Computed values

- KMo₂F₇ in P2/m: DFT-r2SCAN total magnetic moment 0.00 μB per formula unit